## KIO₃ (R3c, #161)
DFT-r2SCAN results
powder d_eff: 9.36 pm/V
largest second-harmonic generation d coefficient for all-parallel polarisations: 12.6 pm/V
Miller δ: 0.778 pm/V

## Ba₅Sc₆O₁₄ (Cmc2₁, #36)
DFT-r2SCAN results
powder d_eff: 1.09 pm/V
largest second-harmonic generation d coefficient for all-parallel polarisations: 1.59 pm/V
Miller δ: 0.076 pm/V

## Sr₃B₆O₁₁F₂ (P2₁, #4)
DFT-r2SCAN results
powder d_eff: 0.76 pm/V
largest second-harmonic generation d coefficient for all-parallel polarisations: 1.11 pm/V
Miller δ: 0.172 pm/V

## K₂HgSnSe₄ (I4̄2m, #121)
DFT-r2SCAN results
powder d_eff: 14.4 pm/V
largest second-harmonic generation d coefficient for all-parallel polarisations: 19.7 pm/V
Miller δ: 0.119 pm/V